BiNi₃O₆ in P3̄1c, No. 163 / r2SCAN+U+rVV10 / calculated direct gap E_g^dir 0.49 eV
C₄H₆CdClN₂O₄P in P1̄, No. 2 / r2SCAN+rVV10 / vibrational Helmholtz energy A_vib at 50 K 173 meV per atom / vibrational Helmholtz energy A_vib at 100 K 171 meV per atom / vibrational Helmholtz energy A_vib at 200 K 164 meV per atom / vibrational Helmholtz energy A_vib at 298 K 152 meV per atom / vibrational Helmholtz energy A_vib at 600 K 93 meV per atom / vibrational Helmholtz energy A_vib at 1000 K -27 meV per atom
Zn4Se3S in P-43m, Se on Zn's site / DFT-HSE06 (remark: further charges may be stable) / (2+/+) CTL above the VBM 0.24 eV / (2+/+) CTL below the CBM 2.34 eV / (+/0) CTL above the VBM 0.55 eV / (+/0) CTL below the CBM 2.04 eV / (0/2-) CTL above the VBM 1.98 eV / (0/2-) CTL below the CBM 0.60 eV
CrVO4-type AlO₄P, Sn_P, on 1 of 8 sublattice sites / r2SCAN+D3(BJ)-ATM / ΔE_sub 7.07 eV
BaGe₂Pt in Cmcm, No. 63 / DFT-r2SCAN / real part of the dielectric constant at a wavelength of 633 nm -0.05 / imaginary relative permittivity (2nk) at 633 nm 12
AuCu₁₂Pt₃ in P4/mmm, No. 123 / DFT-r2SCAN / mean ε2 over 800–2500 nm (interband only, no Drude term) 34
S₄SeZr in P2/m, No. 10 / rev-vdW-DF2 / Hill shear modulus 23.73 GPa / E_Hill 58.31 GPa / Voigt-Reuss-Hill Poisson ratio ν_VRH 0.229
H-phase Ti₂AlN(0001) deposited on orthorhombic GeSe(100) / r2SCAN+rVV10 / shortest interatomic distance across the interface 2.45 angstrom / interface dipole potential 0.45 eV
Ag2SnSe3 in Fdd2 / r2SCAN+rVV10 / heat of formation -0.27 eV per atom
face-centered cubic Pt(100) deposited on MgCu2-type NdPt₂(111), coincidence cell 4 / r2SCAN+rVV10 / work of separation 4.50 J/m2 / shortest interatomic distance across the interface 2.67 angstrom / ΔΦ (Pt relative to NdPt₂) 2.13 eV
AgBa in Pnma, No. 62 / DFT-r2SCAN / vibrational Helmholtz energy A_vib at 50 K 10 meV per atom / vibrational Helmholtz energy A_vib at 100 K -1 meV per atom / vibrational Helmholtz energy A_vib at 200 K -40 meV per atom / vibrational Helmholtz energy A_vib at 298 K -91 meV per atom / vibrational Helmholtz energy A_vib at 600 K -293 meV per atom / vibrational Helmholtz energy A_vib at 1000 K -620 meV per atom
IrGe4 in P3121 / DFT-r2SCAN / √⟨u²⟩ per Cartesian component for Ir at 298 K 0.059 angstrom / √⟨u²⟩ per Cartesian component for Ge at 298 K 0.079 angstrom